Calculated properties

[DFT-r2SCAN] cubic Hf6Pd7Al16 (Fm-3m): specific heat capacity at 300 K = 0.298 J/(g K), electronic part of the specific heat = 6 J/(mol K)